First-principles data

| Compound | Space group | Theory | Remark | Total magnetic moment [μB/formula unit] |
|---|---|---|---|---|
| TaZnGa$_2$ | P4/mmm | r²SCAN | - | 0.00 |
| LaSb$_2$ | Cmce | r²SCAN+rVV10 | - | 0.00 |
| LuRhGe2 | Pnma | r²SCAN | - | 0.00 |
| ZrP$_4$O$_{12}$ | Pbcn | r²SCAN | - | 0.00 |
| VSnS$_4$ | Cmmm | AM05 | another spin order may be lower | 1.01 |
| TbFe6Sn6 | Cmcm | r²SCAN | 4f moments left out; the magnetic order is undecided | 0.00 |
| CoTi$_2$Te$_5$ | P2$_1$/m | r²SCAN+rVV10 | the magnetic order is undecided | 0.00 |
| MgZn$_4$S$_5$ | Imm2 | r²SCAN | - | 0.00 |
| rock-salt TmS | - | r²SCAN | 4f moments left out | 0.00 |
| LiZrRuH$_6$ | F$\bar{4}$3m | r²SCAN | - | 0.52 |
| FeSc$_3$O$_6$ | P$\bar{1}$ | r²SCAN+U | - | 0.00 |
| Ga$_2$AlN$_3$ | Cmc2$_1$ | r²SCAN | - | 0.00 |
| TlCuZn$_2$As$_2$S$_6$ | I222 | r²SCAN | - | 0.00 |
| GdIrO$_3$ | R$\bar{3}$ | r²SCAN | - | 0.00 |
| Mn$_5$CoSn$_6$ | Immm | r²SCAN | another spin order may be lower | 13.11 |
| Heusler MnCo$_2$Ga | - | PBEsol | - | 4.07 |
| Zr6GaC4 | Cmcm | r²SCAN | the magnetic order is undecided | 0.30 |
| rock-salt TiN | - | rev-vdW-DF2 | - | 0.00 |
| AgMnV$_2$O$_7$ | C2 | r²SCAN+U | - | 4.00 |
| CaTi2O4 | I4122 | r²SCAN | the magnetic order is undecided | 0.00 |
| W$_3$Re$_2$B$_4$C$_3$ | R3m | r²SCAN | - | 0.00 |
| Li2Ba | P6/mmm | r²SCAN | - | 0.00 |
| Zr$_5$VRu$_4$ | P4/mmm | r²SCAN | - | 0.00 |
| NbCr$_3$Ni$_2$C | Fd$\bar{3}$m | PBE | - | 0.00 |
| Pr$_2$Ni$_2$Hg | Cmmm | r²SCAN | 4f moments left out | 0.00 |
| Ba$_3$HfSe$_5$ | P6$_3$/mcm | r²SCAN | - | 0.00 |
| CuMg$_{23}$Mo$_7$ReN$_{32}$ | Cm | r²SCANh | - | 0.00 |
| Cs$_2$InGaO$_4$ | I$\bar{4}$ | HSE06 | - | 0.00 |
| BaCO$_3$ | P$\bar{4}$2$_1$m | HSE06 | - | 0.00 |
| Eu$_4$Hf$_3$TiO$_{12}$ | P4/mmm | PBE+U | another spin order may be lower | 28.0 |
| Pb$_2$Cl$_3$F | P2/c | HSE06 | - | 0.00 |
| Sr2V2O5 | Ama2 | r²SCAN+U | the magnetic order is undecided | 2.00 |